Simulation summary

According to mBEEF, a (10-10) film of Ta2NbP3 (about 10 Å thick ({11-20} on the underlying hexagonal axes), with W for the outermost Ta) has a N(E) within ~0.2 eV of E_F of 0.587 states/eV per atom. According to B3LYP, Ca4LaO(BO3)3 (space group Cm) has an E_f of -3.27 eV per atom. According to hybrid DFT (HSE06), NaPt2Se3 (space group P63mc) has a calculated band gap E_g of 1.68 eV. At the optB88-vdW level, S2As2O9 (space group P21/c) (under an applied pressure of 0.5 GPa) shows a calculated minimum vertical band gap of 4.280 eV.